Simulation summary

r2SCAN meta-GGA predicts that a neutral oxygen vacancy defect in corundum-type Mg4Nb2O9 (oxygen-rich environment, lattice site 6f at (x, y, z) = (0.29, 0, 0.25)) has an unrelaxed defect formation energy of 6.25 eV and a total magnetic moment change ΔM of 0.0 μ_B. r2SCAN meta-GGA gives Hf3Pd4Zn4 [Immm] a volume of 16 Å³ per atom. r2SCAN meta-GGA gives As3SiZn2 [Imm2] a Zn 3d orbital occupancy per atom of 10, an occupied Zn 3d band center relative to the Fermi level of -6.94 eV, a Si 3p orbital occupancy per atom of 2.4, an As 4s orbital occupancy per atom of 1.7, an occupied As 4s band center relative to the Fermi level of -10.79 eV and an As 4p orbital occupancy per atom of 4.1. r2SCAN meta-GGA predicts that P3ScY2 [P-3m1] has a volume of 22 Å³ per atom.